DFT results

compound, functional, remark, conduction band offset Ec(CdSe) − Ec(CdS) [eV]
"cubic CdSe(100)/cubic CdS(100) stack, fit 2", DFT-HSE06, this method missed its lab check, -0.14